Computed values

Compound & Symmetry & Method & Remark & Total spin moment [μB/formula unit] \\
\hline
Nb3Cr2FeB & Fd-3m & PBE & another spin order may be lower & 1.27 \\
double perovskite Sr2YSbO6 & - & r2SCAN & - & 0.00 \\
TlY3O6 & Ia-3 & HSE06 & - & 0.00 \\
Ca2RuO4 & Cmce & r2SCAN & the magnetic order is undecided & 2.00 \\
Er2(C2O4)(HPO3)2·4H2O & P-1 & r2SCAN & 4f moments left out & 0.00 \\
CaB2O4 & Aea2 & r2SCAN & - & 0.00 \\
Cr(SeO4)F & C2/c & r2SCAN+U & - & 0.00 \\
L12 LaSn3 & - & r2SCAN+rVV10 & - & 0.00 \\
hexagonal Li3Sb & P63/mmc & HSE06 & - & 0.00 \\
TiGaSn & P4/mmm & r2SCAN & - & 0.00 \\
Co3Pt2Ga8 & Cmmm & r2SCAN & - & 0.03 \\
Ca12Si3O16(OH)4 & P42/n & PBEsol & - & 0.00 \\
YMo2Ga4 & I4/mmm & r2SCAN & - & 0.00 \\
CrIr2O7 & Cmc21 & r2SCAN+rVV10 & the magnetic order is undecided & 0.27 \\
Ca11Pb(O2)6F12 & P1 & r2SCAN & - & 0.00 \\
Mn3B4 & Immm & MS2 & - & 6.24 \\
MnFe2Ta2O8 & C2/c & PBE+U & - & 0.00 \\
CsPbBr3 & Pmmn & HSEsol & - & 0.00 \\
CaCu5-type YNi5 & - & LDA & - & 0.77 \\
Cu2TiTe3 & C2/m & PBEsol & - & 0.00 \\
FeCoNi2 & Cm & PBE & another spin order may be lower & 5.51 \\
Rb2WF7 & C2/c & r2SCAN+U & - & 1.0 \\
Y2CdTe4 & Imma & r2SCAN+rVV10 & - & 0.00 \\
AgCrNpO6 & P-31c & r2SCAN+U & - & 2.00 \\